{"formula": "CuTiRuO6(110) surface", "sg": "P4_2nm, no. 102", "xc": "r2SCAN meta-GGA", "work function φ [eV]": 6.43}
{"formula": "Mg2Ni3Rh(01-12) surface", "sg": "R-3m, no. 166", "case": "Mg termination above NiRh", "xc": "r2SCAN meta-GGA", "work function φ [eV]": 3.81}
{"formula": "VCr2", "sg": "I4/mmm", "case": "(001) surface, 8.6 Å film", "xc": "r2SCAN meta-GGA", "remark": "doubtful", "work function φ [eV]": 3.68}
{"formula": "Au2Bi3(0001) surface", "sg": "P6_3/mmc, no. 194", "case": "13.3-Å-thick slab", "xc": "r2SCAN meta-GGA", "work function φ [eV]": 4.21}
{"formula": "Sc2Rh4InAl(101) surface", "sg": "P4/mmm, no. 123", "case": "half a plane of Sc termination above Rh", "xc": "r2SCAN meta-GGA", "work function φ [eV]": 3.10}
{"formula": "Ti3Cu2(101) surface", "sg": "I4/mmm, no. 139", "case": "12.0-Å-thick slab", "xc": "r2SCAN meta-GGA", "work function φ [eV]": 3.60}
{"formula": "Ti8ON4", "sg": "P-4m2", "case": "(001) surface, ending in Ti over O", "xc": "r2SCAN meta-GGA", "work function φ [eV]": 2.92}
{"formula": "NbW4Mo3(010) surface", "sg": "Pmmm, no. 47", "case": "NbW2Mo termination above W2Mo2", "xc": "r2SCAN meta-GGA", "work function φ [eV]": 4.66}
{"formula": "Ni4Al(100) surface", "sg": "Imma, no. 74", "case": "7.6-Å-thick slab", "xc": "r2SCAN meta-GGA", "remark": "doubtful", "work function φ [eV]": 4.73}
{"formula": "LaCu4Si2(151) surface", "sg": "Cmmm, no. 65", "xc": "r2SCAN meta-GGA", "work function φ [eV]": 3.78}
{"formula": "CaIn(100) surface", "sg": "Pm-3m, no. 221", "case": "In termination above Ca", "xc": "r2SCAN meta-GGA", "work function φ [eV]": 4.06}
{"formula": "Ta3Re2B2", "sg": "Cmmm", "case": "(061) surface", "xc": "r2SCAN meta-GGA", "work function φ [eV]": 4.80}
{"formula": "Zr3N(20-21) surface", "sg": "P6_322, no. 182", "xc": "DFT-LDA", "work function φ [eV]": 3.37}
{"formula": "SrMg5(11-20) surface", "sg": "P6/mmm, no. 191", "xc": "r2SCAN meta-GGA", "work function φ [eV]": 3.42}
{"formula": "GdMn4Al8(101) surface", "sg": "I4/mmm, no. 139", "case": "GdMn2Al2 termination above Al", "xc": "r2SCAN meta-GGA", "work function φ [eV]": 3.95}
{"formula": "Ru3Ge7", "sg": "Im-3m", "case": "(211) surface", "xc": "r2SCAN meta-GGA", "work function φ [eV]": 4.57}